[r2SCAN] Hf5Mn4Ni in P4/mmm: formation energy per atom = -0.10 eV atom⁻¹
[r2SCAN] W2BiEuO9 in Pnma, #62: E above hull = 0.0 meV per atom, atomization energy per atom = 5.91 eV atom⁻¹, ρ_calc = 7.91 g/cc, spin-orbit-corrected formation energy per atom = -2.334 eV atom⁻¹
[r2SCAN] InZnNb2 in P4/mmm, #123: interband imaginary permittivity ε″ at 3 eV = 21, interband imaginary permittivity ε″ at 5 eV = 10
[r2SCAN0] Bi11PbF36 in C2, #5: formation energy per atom = -2.56 eV atom⁻¹
[r2SCAN] AuAg2Cu in P4/nmm, #129: reflectance (λ = 450 nm) = 55 %, reflectance (λ = 550 nm) = 74 %, reflectance (λ = 633 nm) = 90 %, reflectance (λ = 650 nm) = 92 %
[PBEsol] CsSc10Hf4Te24 in C2/m: modulus of rigidity = 12 GPa, elastic modulus (E) = 30 GPa
[r2SCAN+rVV10] Hg2KBr5 in P2_1/m, #11: ⟨q_Bader⟩(K) = 0.89 e, ⟨q_Bader⟩(Hg) = 0.69 e, ⟨q_Bader⟩(Br) = -0.45 e
[r2SCAN] PdIr3Ge4 in Pm, #6: electron occupation of the 5d subshell per iridium atom = 8.1, occupied Ir 5d band centre relative to E_F = -2.99 eV, electron occupation of the 4d subshell per palladium atom = 9.2, occupied Pd 4d band centre relative to E_F = -3.64 eV, electron occupation of the 4s subshell per germanium atom = 1.4, occupied Ge 4s band centre relative to E_F = -9.20 eV
[r2SCAN] Rh4Sc3 in R-3, #148: stiffness coefficient c15 = 17.7 GPa
[r2SCAN] PdMg5Y in Cmcm, #63: colour parameter L* = 88, CIELAB red-green coordinate a* = 0.00, CIELAB yellow-blue coordinate b* = 1, chroma (C*_ab) = 1
[r2SCAN] SnHfBaTe5 in I4/mmm, #139: formation energy per atom = -0.74 eV atom⁻¹
[Meep, on r2SCAN] Al3Y2Ge in R-3m, #166: ER of the wire-grid polarizer (WGP) at 365 nm = 34.0 dB, WGP transmission T (λ = 365 nm) = 67 %
[PBEsol+U+V] MnV2O4 in Fd-3m, element: V: average linear-response Hubbard U = 5.82 eV, mean extended Hubbard parameter V for metal–ligand pairs (linear response) = 0.98 eV, PBEsol+U+V d-orbital weight at the VBM = 48 %
[PBEsol] AgF2H in R-3m, at 4 GPa: ε(0) = 9.3
[r2SCAN] Co2VTa in P4/mmm, #123: ⟨q_Bader⟩(Ta) = 0.86 e, ⟨q_Bader⟩(V) = 0.91 e, ⟨q_Bader⟩(Co) = -0.89 e
[r2SCAN+rVV10] CdTlCsCl6 in P312, #149: formation energy per atom = -1.44 eV atom⁻¹
[r2SCAN] PtLa2Si2 in C2/m, #12: bulk modulus K = 79 GPa
[r2SCAN+rVV10] Sn2Ba3O5S2 in I2_13, #199: interband spacing to the next-higher band at the electron band edge = 2.22 eV, minimum VB1–VB2 splitting over states near the VBM = 0.00 eV, minimum eigenvalue of the hole effective-mass tensor = 3.33 m₀, highest hole effective mass in any crystal direction = 3.33 m₀, splitting between the spin-up and spin-down valence band maxima = 0.00 eV, splitting between the top two valence bands at the VBM = 0.04 eV
[r2SCAN+U] Ti5Sr5O13 in P-1, #2: formation energy per atom = -3.22 eV atom⁻¹
[rev-vdW-DF2] CdSiS in P3m1, #156: single-crystal elastic constant C11 = 82.42 GPa, single-crystal elastic constant C12 = 13.89 GPa, single-crystal elastic constant C13 = 5.93 GPa, single-crystal elastic constant C33 = 32.24 GPa, single-crystal elastic constant C44 = -6.78 GPa
[r2SCAN] AuRhTi in C2/c, #15: minimum optical phonon frequency ω_min at the Γ point (imaginary modes negative) = 65.44 cm-1
[r2SCAN] Fe10Pd17Al3 in Cmmm: maximum local moment m_max = 3.39 Bohr magnetons, magnetisation μ_0M = 1.00 T, Fermi-level spin polarization magnitude = 52 %, magnetic energy difference ΔE = E_other − E_FM (lowest-energy other order) = 7 meV per magnetic atom
[r2SCAN] ordered AgCl0.75Br0.25 in Pm-3m, #221: ρ_calc = 5.811 g/cc, mean nearest-neighbor separation = 2.805 angstrom, length of lattice vector a = 5.609 angstrom, average distance from Ag to its 6 nearest neighbors = 2.805 angstrom
[HSE06 with spin–orbit coupling] CaAgAs in P-62m: intrinsic carrier concentration at room temperature = 8.5e+17 cm⁻³, intrinsic carrier concentration at 600 K = 3.6e+18 cm⁻³, intrinsic carrier concentration at 900 K = 7.7e+18 cm⁻³
[r2SCAN] Zn2Cu2Sc in P2_1/m, #11: atomic volume = 15.3 Å³/atom
[r2SCAN+rVV10 with HSE06 band edges] BaPd(010) contact on NbRuSb(110) (remark: this method failed a lab check: a barrier's change between two metals on one substrate): electron Schottky barrier = 0.442 eV, hole Schottky barrier = 0.551 eV
[HSE06] PbMnRb2S4 in I-42m, #121 (remark: not the ground state): calculated bandgap = 2.13 eV
[r2SCAN] Y3MgPd3 in Cmcm: absorption cross section per unit volume of a small sphere in water from 400 to 700 nm = 30 μm²/μm³, absorption cross section per unit volume of a small sphere in water from 700 to 1350 nm = 5.1 μm²/μm³
[r2SCAN+rVV10 with HSE06 band edges] monolayer PbI2 in contact with NiAl(110) (remark: this method failed a lab check: a barrier's change between two contacts, against spectra): hole Schottky barrier = 2.13 eV
[r2SCAN] Ti2Mg2CaO7 in Cmc2_1, #36: modulus of rigidity = 93.9 GPa, elastic modulus (E) = 238 GPa, transverse contraction ratio = 0.27, ρ_calc = 3.86 g/cc, modulus of hydrostatic compression = 170 GPa, A^U = 0.11
[r2SCAN] Ga2PdRh3 in Pmc2_1, #26: resistivity–mean free path product along the worst axis = 27.3 ×10⁻¹⁶ Ω m²
[HSE06] K5Se3 in I4/m, #87: calculated bandgap = 1.59 eV